First-principles data

C5NCl5 (Pc) / r²SCAN+rVV10 / stiffness matrix element C44 8.1 GPa / stiffness matrix element C55 9.8 GPa / stiffness matrix element C66 13.5 GPa / stiffness matrix element C15 1.4 GPa / stiffness matrix element C25 -1.8 GPa / stiffness matrix element C35 6.2 GPa